Computed values

At the r2SCAN level, Nb2OsB2 (space group P4/mnc) shows a conventional cell volume of 238.8 Å³ and a number of formula units Z of 4.

According to PBEsol, ErNi3Si2 (space group P6/mmm) has a unit cell volume (Z = 1) of 80.55 Å³ and a volume per atom of 13.42 Å³.

According to rev-vdW-DF2, Ge2InGaS5 (space group P3m1) has a conventional cell volume of 183.4 Å³ and a number of formula units Z of 1.

According to r2SCAN+D3(BJ), Zr3S2Se4 (space group P-3m1) has a cell volume (Z = 1) of 221.3 Å³.

At the r2SCAN+U+rVV10 level, CaCo2Mn4O12 (space group C2) shows a unit cell volume (Z = 2) of 414.2 Å³ and a volume per atom of 10.90 Å³.

According to LDA, K2IClF2 (space group I4mm) has a volume of the conventional unit cell (12 atoms) of 265.2 Å³.

According to r2SCAN+rVV10, AgSb15Si16Te48 (space group R3) has a unit-cell volume (hexagonal axes, Z = 3) of 7670 Å³ and a volume per atom of 31.96 Å³.

According to WC, molybdenum mononitride (MoN) (space group P63/mmc) has a volume of the conventional unit cell (8 atoms) of 79.47 Å³.

At the MACE-MPA-0 (machine-learned potential) level, RuMoN2 (space group R-3m) shows a unit cell volume (hexagonal axes, 12 atoms) of 120.8 Å³.

At the r2SCAN level, TiWPt2Si2 (space group P21/m) shows a unit-cell volume of 176.1 Å³ and a number of atoms in the cell of 12.

According to PBEsol, Cs2TiI3Cl3 (space group Fmm2) has a cell volume of 1300 Å³ and a number of formula units Z of 4.

At the r2SCAN level, Er2Ni2Al (space group Immm) shows a cell volume of 179.9 Å³ and a number of formula units Z of 2.

At the r2SCAN level, Ni6Si2B (space group P-62m) shows a cell volume V of 90.00 Å³ and a number of atoms in the cell of 9.

According to MACE-MPA-0 (machine-learned potential), wurtzite gallium phosphide (space group P63mc) has a conventional cell volume (4 atoms) of 83.97 Å³ and a volume per atom of 20.99 Å³.

According to r2SCAN, Mn2FeAs (space group Cmcm) has a volume of the conventional unit cell of 227.0 Å³ and a number of formula units Z of 4.

At the LDA level, Sc2RuIr (space group Fm-3m) shows a unit-cell volume (16 atoms) of 248.6 Å³ and a volume per atom of 15.54 Å³.

According to PBEsol, CdZnPb2Bi4 (space group I-4) has a volume of the unit cell (16 atoms) of 594.3 Å³.

According to rev-vdW-DF2, sulfur monochloride (SCl) (space group Aea2) has a unit cell volume (16 atoms) of 419.4 Å³.

At the r2SCAN level, NiSi2P3 (space group Imm2) shows a unit-cell volume of 205.7 Å³ and a number of atoms in the cell of 12.

At the r2SCAN+rVV10 level, CsScS2 (space group R-3m) shows a unit cell volume (hexagonal axes, 12 atoms) of 306.0 Å³ and a volume per atom of 25.50 Å³.

According to PBEsol, AlIn3S4 (space group Pm-3m) has a volume of the conventional unit cell of 165.7 Å³ and a number of formula units Z of 1.

According to r2SCAN, Ti3TaFe2NiIrAs4 (space group P2221) has a unit-cell volume (Z = 2) of 368.9 Å³ and a volume per atom of 15.37 Å³.

At the r2SCAN level, SmTh3Sn12 (space group P4/mmm) shows a unit-cell volume (16 atoms) of 425.8 Å³ and a volume per atom of 26.61 Å³.

At the MACE-MPA-0 (machine-learned potential) level, CuCrO2 (space group P63/mmc) shows a unit cell volume (8 atoms) of 92.10 Å³.